According to DFT (r2SCAN), B20 CrGe (space group P213) (at 9 GPa) has a density of states N(E) averaged over approximately E<sub>F</sub> ± 0.2 eV of 0.682 states/eV per atom, a spin polarization near the Fermi level of 7.96 % and a max. atomic spin moment m<sub>s</sub> of 1.880 μB.
At the DFT (r2SCAN) level, Mg3Ga2 (space group Immm) shows a reflectivity at 450 nm of 79 %, a reflectivity at 550 nm of 77 %, a reflectivity at 633 nm of 69 % and a reflectivity at 650 nm of 67 %.